Calculated properties

[PBEsol] AgCuSn2 in Pmma, No. 51: unit cell volume = 163.3 Å³, number of formula units Z = 2, volume per atom = 20.41 Å³
[r2SCAN] YCuS2 in P3m1, No. 156: volume of the unit cell = 80.98 Å³, number of atoms in the cell = 4, volume per atom = 20.25 Å³
[r2SCAN] Ba2Sr8Mg in C2/m, No. 12: unit cell volume (22 atoms) = 1191 Å³, volume per atom = 54.13 Å³
[r2SCAN+U] BaPbCr2O5 in P-1, No. 2: unit cell volume (Z = 2) = 270.9 Å³
[r2SCAN+D3(BJ)] WMoS2Te2 in Cm, No. 8: unit-cell volume = 265.7 Å³, number of formula units Z = 2, volume per atom = 22.14 Å³
[r2SCAN] CeRh4B4 in P42/nmc, No. 137: cell volume V (18 atoms) = 212.6 Å³
[PBEsol] anti-ThCr2Si2-type La2BiO2: unit cell volume (10 atoms) = 228.8 Å³
[PBEsol] Au12InSi in R-3, No. 148: volume of the unit cell (hexagonal axes) = 726.8 Å³, number of atoms in the cell = 42
[PBE] Li2Zn in R3m, No. 160: conventional cell volume (hexagonal axes, Z = 3) = 148.8 Å³, volume per atom = 16.53 Å³
[LDA] YNi2B2 in I4/mmm, No. 139: volume of the conventional unit cell (10 atoms) = 108.1 Å³, volume per atom = 10.81 Å³
[r2SCAN] Nb4WCr in P4/mmm, No. 123: unit cell volume (Z = 1) = 99.33 Å³, volume per atom = 16.55 Å³
[PBE] zinc-blende SiGe: unit cell volume = 175.3 Å³, number of formula units Z = 4
[PET-OMat-S (machine-learned potential)] W4Ti in R-3m: cell volume (hexagonal axes) = 241.1 Å³, number of atoms in the cell = 15
[HSE06+D3] C18H10Cl2O2S2 in P-1: volume of the conventional unit cell (34 atoms) = 391.4 Å³
[PBE] Dy6Y4FeZn3 in P63/mmc, No. 194: conventional cell volume = 731.9 Å³, number of formula units Z = 2, volume per atom = 26.14 Å³
[PBEsol] CoSi in Pnma, No. 62: volume of the unit cell = 90.20 Å³, number of formula units Z = 4